First-principles data

Crystal	Symmetry	Theory	Result
tetragonal AgTlS2	P-4m2	r2SCAN meta-GGA	unit cell volume 102.8 Å³; number of formula units Z 1
cubic NbAg3	Fm-3m	GGA-PBEsol	unit cell volume 268.4 Å³; number of atoms in the cell 16
tetragonal Zr8Nb8SnSb7	P4mm	r2SCAN meta-GGA	unit cell volume (24 atoms) 508.8 Å³; volume per atom 21.20 Å³
CdLaYO4	I4mm	GGA-PBE	unit cell volume (Z = 2) 217.4 Å³; volume per atom 15.53 Å³
triclinic FeS2O6	P-1	r2SCAN+U	unit cell volume 259.6 Å³; number of formula units Z 2
monoclinic InSe	-	PBE+D3(BJ)	unit cell volume (8 atoms) 207.3 Å³; volume per atom 25.91 Å³
hexagonal SrMgN2	P63/mmc	r2SCAN meta-GGA	unit cell volume 109.4 Å³; number of formula units Z 2
trigonal Al8P3Sb5	P3m1	PET-OMAD-S (machine-learned potential)	unit cell volume (16 atoms) 409.4 Å³
orthorhombic Si2As2Se7	Imm2	HSEsol	unit cell volume (Z = 2) 720.3 Å³
tetragonal ZrPd	P4/nmm	r2SCAN meta-GGA	unit cell volume 74.80 Å³; number of atoms in the cell 4
AgCNS	Cm	PET-MAD-S 1.6 (machine-learned potential)	unit cell volume (8 atoms) 184.2 Å³; volume per atom 23.02 Å³
Nb2S	P4/nmm	r2SCAN+rVV10	unit cell volume (6 atoms) 103.0 Å³